Calculated properties

With HSE06, we obtain for Sn$_{5}$GeSi$_{3}$C (Cm) a unit cell volume of 495.0 Å³, a number of formula units Z of 2 and a volume per atom of 24.75 Å³.
Calculations on Nb$_{3}$Ta$_{3}$CN$_{5}$ (P4mm) with rev-vdW-DF2 yield a unit cell volume (Z = 1) of 130.8 Å³.